Calculated properties

Compound; Space group; Functional; Result
KAg₂(SeO₃)₂; P1̄; r²SCAN; volume 15.9 Å³/atom
cerium protactinium oxide (CePa₂O₇); R3̄m; r²SCAN shifted to the HSE06 gap; "onset of direct absorption at 1 per μm 3.03 eV; calculated onset above band gap 0.09 eV; onset of direct absorption at 10 per μm 3.58 eV; direct absorption at 589 nm 0.00 per μm; efficiency of an ideal solar cell 0.5 μm thick by direct absorption 4.0 %"